DFT (r2SCAN) predicts that LaRu2AsN (Cmcm, orthorhombic) has a G of 69 GPa and an elastic modulus of 183 GPa.

DFT (r2SCAN) predicts that Nb3Mo3Si2 (R32, rhombohedral) has a density of states at the Fermi level of 0.35 per eV per atom.

r2SCAN+rVV10 predicts that the AlP(100) (F-43m)/Ga2AsP(001) (P-4m2) [zincblende (100)] interface, lattice match 4 (remark: not checked against measurements) has a valence band offset Ev(film) − Ev(substrate) of -0.92 eV and a conduction band offset Ec(film) − Ec(substrate) of -0.43 eV.

HSE06+D3(BJ) predicts that YAlSe3 (P3m1) has a calculated lowest direct band-gap energy E_dir of 1.822 eV.

DD-RSH-CAM predicts that v(Se) in ordered Mg0.5Zn0.5Se (R3m, rhombohedral) (Wyckoff position 3a (0, 0, 0.13)) has a (2+/0) level relative to the valence band maximum of 2.31 eV, a (2+/0) level's depth below the conduction band minimum of 1.26 eV, an acceptor ionization energy (0/−) of 3.32 eV, a (0/−) level's depth below the conduction band minimum of 0.25 eV, a (−/2−) level relative to the valence band maximum of 3.53 eV and a (−/2−) level's depth below the conduction band minimum of 0.04 eV.

DFT (r2SCAN) gives NiAu2Sn4 (R-3m) an interband part of Im ε(ω) at a photon energy of 3 eV of 13 and an interband part of Im ε(ω) at a photon energy of 5 eV of 4.8.

DFT (r2SCAN) gives chiolite Na5Al3F14 a NN Al–F separation of 1.79 Å and a NN Na–F separation of 2.24 Å.

DFT (r2SCAN) gives AuCu3-type YIn3 a G of 25.8 GPa, an elastic modulus of 67.8 GPa, a lateral contraction ratio ν of 0.31, a theoretical density of 7.33 g/cc, a bulk modulus −V(∂P/∂V) of 60.7 GPa and an elastic anisotropy index Aᵁ of 0.01.

In the lab, LaCuOTe (P4/nmm) shows a band gap of 2.3 eV (ZrCuSiAs type). DD-RSH-CAM with spin-orbit coupling gives LaCuOTe (P4/nmm) (on the r2SCAN structure) a calculated direct band gap of 2.41 eV.

DFT (r2SCAN) gives Ga2BAs2Sb (Imm2, orthorhombic) a mh* (harmonic average over directions) of 0.141 m_0.

DFT (r2SCAN) predicts that Ba3CaAu4 (P4/mmm) has an interband part of Im ε(ω) at a photon energy of 0.5 eV of 38, an interband part of Im ε(ω) at a photon energy of 0.75 eV of 19, an interband part of Im ε(ω) at a photon energy of 1 eV of 8.8, an interband part of Im ε(ω) at a photon energy of 1.25 eV of 6.1, an interband part of Im ε(ω) at a photon energy of 1.5 eV of 6.2 and an interband part of Im ε(ω) at a photon energy of 2 eV of 4.8.

WC gives TaNiCuAl (F-43m, cubic) a formation energy from the elements of -0.28 eV/atom.

r2SCAN+rVV10 predicts that P3121 GeO2(10-11) on P21/m HfS3(001) has a shortest interfacial contact distance of 2.54 Å.

DFT (r2SCAN) predicts that V4P3 (Cmcm, orthorhombic) has an average QTAIM charge of V of 1.06 e and an average QTAIM charge of P of -1.41 e.

DFT (r2SCAN) predicts that ordered Mg0.5Hg0.5S0.75Se0.25 (R3m, rhombohedral) ((11-20) in-plane biaxial strain of -1%) has a calculated band gap Eg of 0.62 eV.

r2SCAN+U+rVV10 gives V3SeBr7 (Cm, monoclinic) a Curie point temperature of 33 K, a molecular-field ordering temperature of 82 K, a Weiss temperature θW of 82 K, a bandwidth of the spin-wave dispersion of 39 meV, a spin wave stiffness parameter Dsw of 29 meV Å² and an exchange stiffness A of 0.24 pJ/m.

r2SCAN+rVV10 gives SrAgPb2Cl8 (P2/m, monoclinic) a perceptual lightness L* of 40, a CIELAB red-green coordinate a* of -4, a yellowness (b*) of 5 and a CIELAB chroma of 6.

RPA@r2SCAN predicts that Sr2AlAsO6 (Fm-3m, cubic) (remark: doubtful: it includes the strain energy of another functional's geometry) has a formation energy from the elements of -2.79 eV/atom.

r2SCAN+rVV10 predicts that KNBr (C2/m, monoclinic) has a density-of-states mass of conduction electrons of 6.4 m_0, a Nc at 300 K of 4e+20 cm⁻³, an E_CB2 − E_CB1 of 0.13 eV, a hole effective mass mh* of 2.6 m_0, a density of states effective mass of holes of 2.8 m_0 and a 300 K effective density of valence-band states NV of 1.1e+20 cm⁻³.

DFT (r2SCAN) predicts that LuTc2 (P63/mmc) has a density of states at the Fermi level of 1.08 per eV per atom.

SG4 gives BaAuH3 (R3m, rhombohedral) a lowest optical phonon frequency at Γ (imaginary shown as negative) of 60.41 1/cm, an average ε∞ of 6.940, a long-wavelength index of refraction (isotropic average) of 2.634 and a refractive index difference ne − no of -0.227.

DFT (PBEsol) predicts that Pd4Au5 (C2/m, monoclinic) (remark: doubtful) has a refractive index at 589 nm of 2.126.

TM predicts that SiCO4 (C222_1, orthorhombic) has an electron effective mass m* of 0.53 m_0.

r2SCAN+D3 predicts that Sr2Nb2O7 (Cmc21) has a formation energy from the elements of -3.23 eV/atom.

DFT (r2SCAN) predicts that ZrNb2B6 (P6/mmm, hexagonal) has a mean atomic volume of 9.6 Å^3/atom.

BLYP gives ordered RbAuSe0.5S2.5 (C2, monoclinic) a mean atomic volume of 31.6 Å^3/atom.

r2SCAN+rVV10 gives Al0.55Si0.45OxNy glass (N/(N+O) = 0.06) (remark: a learned potential made the glass) a cv (harmonic, 100 K) of 0.245 J g⁻¹ K⁻¹, a cv (harmonic, 150 K) of 0.408 J g⁻¹ K⁻¹, a cv (harmonic, 200 K) of 0.548 J g⁻¹ K⁻¹, a cv (harmonic, 250 K) of 0.665 J g⁻¹ K⁻¹, a cv (harmonic, 300 K) of 0.761 J g⁻¹ K⁻¹ and a cv (harmonic, 400 K) of 0.901 J g⁻¹ K⁻¹.

PBEsol+SOC gives tetratin triphosphide (R-3m, rhombohedral) a relative increase in electrical resistivity with temperature at 300 K of 0.37 % per K, a resistivity ρ at T = 77 K of 2.7 μΩ-cm, a resistivity of a 8 nm nanowire along the most favorable of the three axes at 300 K of 30 μΩ-cm, a current-weighted average electron MFP ⟨ℓ⟩ at 300 K of 10 nm, a Drude relaxation time at 300 K of 11 fs and an electronic heat conductivity λe at 300 K by the Wiedemann–Franz–Lorenz law of 39 W/m·K.

hybrid DFT (HSE06) predicts that double perovskite Ba2NiMoO6 (Fm-3m) has a calculated band gap Eg of 3.65 eV.

r2SCAN+U predicts that ZnFe(CO3)2 (P-1) has a mean atomic volume of 9.6 Å^3/atom.

r2SCAN+U gives CsFeVF6 (Imma, orthorhombic) a Vzz(V) of -8.43 ×10²¹ V/m², an EFG asymmetry parameter η at the V site of 0.11, a magnitude of CQ(V) of 10.6 MHz and a V NQR frequency ν_NQR (highest line) of 2.27 MHz.

DD-RSH-CAM gives Sb(Te) in scandium tellurate (P4_2/mnm, tetragonal) (remark: further charges may be stable) an acceptor ionization energy (0/−) of 1.55 eV and a (0/−) level's depth below the conduction band minimum of 4.41 eV.